DFT results

Compound, Symmetry, Theory, Result
MgHgSe2, I-42d, SCAN, unit cell volume 439.6 Å³; number of atoms in the cell 16
Cd4S3Se, P3m1, PBE, unit-cell volume 216.5 Å³; number of atoms in the cell 8; volume per atom 27.06 Å³